DFT results

tetragonal Sc2MgSi2 (scandium magnesium silicide) in P4/mbm | DFT-r2SCAN | volume of the conventional unit cell 186.3 Å³ | number of formula units Z 2 | volume per atom 18.63 Å³
orthorhombic Rb2CrO3 (rubidium chromium oxide) in Cmcm | r2SCAN+U | volume of the conventional unit cell 477.1 Å³ | number of formula units Z 4